Crystal; Space group; Case; experimental value; Method; Remark; Result
type-I clathrate K4Si23; -; -; a = 10.3 Å (single crystal); HSE06+D3; -; lattice parameter along the a axis 10.151 Å
BiRbFr2H6; Fm-3m; -; -; HSE12; -; bulk modulus K 15 GPa
BeLaH5; Imm2; -; -; r2SCAN meta-GGA; -; "reflectance at a wavelength of 450 nm 24 %; reflectance at a wavelength of 550 nm 23 %; reflectance at a wavelength of 633 nm 22 %; reflectance at a wavelength of 650 nm 22 %"
monostrontium ruthenate (SrRuO3); Cm; -; -; r2SCAN meta-GGA; -; "density of states effective mass for electrons 13 m0; 300 K effective density of conduction-band states N_C 1.1e+21 cm⁻³; energy of the next same-spin conduction band above the lowest conduction band 0.00 eV; effective mass (holes) 2.0 m0; hole density-of-states effective mass 2.1 m0; 300 K effective density of valence-band states N_V 7.7e+19 cm⁻³"
ReTeS; F-43m; hole carriers; -; HSE06+SOC; -; "(S²σ/τ)_max at room temperature 4.9 ×10¹⁰ W/(m K² s); (S²σ/τ)_max at T = 600 K 13 ×10¹⁰ W/(m K² s); (S²σ/τ)_max at T = 900 K 24 ×10¹⁰ W/(m K² s)"
ZnPd3Ti; C2/c; -; -; r2SCAN meta-GGA; -; "reflectance at a wavelength of 450 nm 53 %; reflectance at a wavelength of 550 nm 51 %; reflectance at a wavelength of 633 nm 55 %; reflectance at a wavelength of 650 nm 56 %"
sinoite (disilicon dinitride oxide); -; B substituting for N (B_N); -; r2SCAN with HSE06 band edges; further charges may be stable; unpaired electron number in the q = -2 state 0.00
CuKRb2Cs2Sb2; R-3m; -; -; r2SCAN+rVV10; -; "energy above the convex hull 33 meV per atom; cohesive energy of the solid 2.21 eV atom⁻¹; ρ 4.08 g/cm^3; ΔH_f (incl. SOC) -0.478 eV atom⁻¹"
Zn12Ag3Cu; P4/mmm; -; -; r2SCAN meta-GGA; -; "bare conduction-electron plasma energy E_p 8.75 eV; minimum unscreened ħω_p over polarizations 8.50 eV; lowest plasmon excitation energy 11.45 eV; LSPR quality factor −ε′/ε″ (λ = 633 nm) 1.2; percentage of solar radiation absorbed by an opaque slab 18 %; VLT (10 nm film) 17 %"
GaCo5Y5; Cmcm; (011) surface plane, terminated by Y over YCo2; -; r2SCAN meta-GGA; -; shift of the outer Y atoms toward the vacuum, relative to the slab midplane -0.12 Å
Zn(0001) deposited on bixbyite-structured Sc2O3(110); -; -; -; r2SCAN+rVV10; this method failed a lab check: a work of adhesion's change between two substrates; "interface separation energy 0.78 J/m2; work of adhesion (limited to the metal's work of cohesion) 0.78 J/m2; wetting angle θ 69 °"
SnPbTl2F6; P1; -; -; r2SCAN meta-GGA; -; "shortest Sn–F bond length 2.08 Å; shortest Pb–F bond length 2.19 Å; shortest Tl–F bond length 2.63 Å"
OsPtBaO6; P312; -; -; r2SCAN meta-GGA; -; formation energy -1.46 eV atom⁻¹
Cd2SrSb2; P-3m1; (10-11) surface plane, terminated by Cd over Sb; -; r2SCAN+rVV10; -; direction-averaged surface stress (tensile positive) 0.2 N/m
α-thorium dicarbide; -; -; density 9 g/cm³ (monoclinic, 298 K); r2SCAN meta-GGA; -; "shear modulus G 51.8 GPa; tensile modulus 136 GPa; Poisson's ratio ν 0.32; ρ 9.05 g/cm^3; hydrostatic bulk modulus 122 GPa; universal anisotropy factor A_U 2.1"
IrPd4In5; P4/mmm; -; -; r2SCAN meta-GGA; -; formation energy -0.48 eV atom⁻¹
K2B4O9H4; Pbcn; -; -; r2SCAN meta-GGA; -; bulk modulus K 32 GPa
Hf substituting for Si at the SiO2/4H-SiC(0001) interface; -; 2D concentration of 1.74×10¹⁴ atoms per cm²; -; r2SCAN meta-GGA; "a nearly equal site gives another shift; energies inside the oxide are probably several eV too high; an idealized interface; this method failed its lab check"; "energy cost of moving the impurity from the main interface site to an Si site deep inside the 4H polytype of SiC 3.20 eV; relative energy of the substitutional impurity on the Si site in the 5th atomic layer of 4H-SiC (main interface site = 0) 3.16 eV; substitutional site energy on the silicon sublattice, third atomic layer of 4H-SiC, with the main interface site as zero 2.93 eV; E(Si site, 1st atomic layer of 4H-SiC) − E(main interface site) 1.24 eV; relative energy of the impurity substituting for Si at the interface, referenced to the main interface site 0.00 eV; dopant energy on the Si sublattice deep inside SiO2, relative to the primary interface site 0.89 eV"
GaIn2Ca; I4/mmm; -; -; r2SCAN meta-GGA; -; "real part of the dielectric constant at a wavelength of 633 nm -21; imaginary part of the dielectric function at 633 nm 20"
thallous thiocarbonate (Tl2CS3); C2/c; -; -; r2SCAN+rVV10; -; "root-mean-square displacement of Tl along one axis at 298 K 0.192 Å; root-mean-square displacement of C along one axis at 298 K 0.146 Å; root-mean-square displacement of S along one axis at 298 K 0.170 Å"
TcNa2F7; C2/c; -; -; r2SCAN meta-GGA; -; "antiferromagnetic ordering temperature 3.4 K; T_MF 5.2 K; T_CW -5.4 K; magnon energy bandwidth 1.4 meV; largest spin-wave velocity 0.72 km s⁻¹; smallest spin wave velocity 0.36 km s⁻¹"
BaAg2PuCl8; P-1; -; -; r2SCAN+rVV10; -; "shortest Ag–Cl bond length 2.49 Å; shortest Pu–Cl bond length 2.59 Å; shortest Ba–Cl bond length 3.06 Å"
SnGe5; Cmc21; (110) surface, 12.3 Å film, hydrogen-capped; -; TM; doubtful: it includes the strain energy of another functional's geometry; γ (relative to bulk and molecular H2) 0.400 J/m2
IrKSe2; R-3m; (11-20) surface plane, 11.6-Å-thick slab; -; HSE06 hybrid DFT; -; calculated minimum direct band gap 1.211 eV
C13H7NF4; P-1; (-112) surface plane; -; r2SCAN+rVV10; -; surface energy per unit area 0.11 J/m2
Pd7LaAs2; I4/mmm; -; -; r2SCAN meta-GGA; -; "size of the As NMR quadrupolar coupling C_Q 27.0 MHz; highest zero-field quadrupole resonance frequency of the As nuclei 13.5 MHz"
Ga2Sc2GeO8; C2/m; neutral Sc-on-Ga antisite (Sc_Ga), 26-atom host supercell; -; B3PW91; -; "calculated largest E_g near the Fermi energy 5.266 eV; calculated HOMO-LUMO energy gap ΔE_HL 5.266 eV"
GaNi3Ti4; R-3m; -; -; r2SCAN meta-GGA; -; DOS at the Fermi level 1.09 per eV per atom
zinc-blende gallium monoarsenide; F-43m; -; -; the relaxation of a second structure type (r2SCAN); -; "DFT energy gap change upon transition to the B1 (rock-salt) phase -0.96 eV; volume difference of the rock-salt polymorph relative to the original structure -16.8 %"
I-copper tungsten sulfide; -; -; -; r2SCAN+rVV10 and r2SCAN; -; "Fröhlich α (electrons) 0.167; polaron binding energy for electrons 8.3 meV; electron polaron mass 1.3 m0; hole–LO-phonon Fröhlich coupling α_h 0.147; hole-polaron binding energy E_b 7.3 meV; polaronic hole mass 1.1 m0"
C10H14Cl6Ga2S2; C2/c; -; -; r2SCAN+rVV10; -; "mean Bader effective charge Q_B of Ga 1.57 e; mean Bader effective charge Q_B of C -0.07 e; mean Bader effective charge Q_B of H 0.09 e; mean Bader effective charge Q_B of S -0.04 e; mean Bader effective charge Q_B of Cl -0.61 e"
Ni4Y2GeAs3; P-4m2; -; -; r2SCAN meta-GGA; -; mean interband ε″ (800–2500 nm) 29